DFT results

PET-OMat-S (machine-learned potential) predicts that LiPdSi<sub>2</sub> (Cmcm, No. 63) has a unit cell volume (16 atoms) of 255.0 Å³ and a volume per atom of 15.94 Å³.
PET-MAD-S 1.6 (machine-learned potential) predicts that RuPt<sub>2</sub>RhAl<sub>2</sub> (P-4m2, No. 115) has a cell volume V of 101.8 Å³ and a number of atoms in the cell of 6.
r2SCAN meta-GGA predicts that Gd2YH4 (P-3m1) has a cell volume V of 109.6 Å³ and a number of atoms in the cell of 7.
r2SCAN+U gives LiNiMn<sub>2</sub>F<sub>7</sub> (P-1, No. 2) a unit cell volume of 261.1 Å³, a number of formula units Z of 2 and a volume per atom of 11.87 Å³.